{"compound": "chalcopyrite magnesium germanium diphosphide", "system": "Hf substituting for Mg (Hf_Mg), on 1 of 8 sublattice sites", "method": "PBEsol", "remark": "doubtful", "total spin moment ms of the cell [Bohr magnetons]": 0.415, "largest single-site spin moment (m_max) [Bohr magnetons]": 0.100}
{"compound": "ZrO2", "space_group": "Pca21", "system": "Ca substituting for Zr, 25% Ca", "method": "PBEsol+SOC", "total spin moment ms of the cell [Bohr magnetons]": 2, "largest single-site spin moment (m_max) [Bohr magnetons]": 0.498, "highest atom-resolved orbital moment mL in absolute value [Bohr magnetons]": 0.005}